{"compound": "BAl3P3As", "space_group": "Pmm2, No. 25", "method": "PET-OMat-S (machine-learned potential)", "unit cell volume [Å³]": 151.8, "number of atoms in the cell": 8, "volume per atom [Å³]": 18.98}
{"compound": "anatase HfO2", "space_group": "I41/amd", "method": "r2SCAN meta-GGA", "conventional cell volume [Å³]": 168.1, "number of formula units Z": 4}
{"compound": "PdPtGeSi", "space_group": "Pm", "method": "PET-MAD-S 1.6 (machine-learned potential)", "unit cell volume [Å³]": 124.9, "number of atoms in the cell": 8}
{"compound": "BaSrZnSeO6", "space_group": "F-43m, No. 216", "method": "BEEF-vdW", "volume of the conventional unit cell (Z = 4) [Å³]": 511.8}
{"compound": "Pb4AsSbBr2", "space_group": "P2/m, No. 10", "method": "r2SCAN meta-GGA", "volume of the conventional unit cell [Å³]": 259.9, "number of formula units Z": 1}
{"compound": "Li3NbO4", "space_group": "I-43m, No. 217", "method": "r2SCAN meta-GGA", "cell volume V (64 atoms) [Å³]": 592.0}
{"compound": "SiO2", "space_group": "Cmcm, No. 63", "method": "Tersoff (force field)", "volume of the conventional unit cell [Å³]": 946.6, "number of formula units Z": 16}
{"compound": "PbSi", "space_group": "F-43m, No. 216", "method": "r2SCAN meta-GGA", "cell volume V [Å³]": 239.4, "number of formula units Z": 4}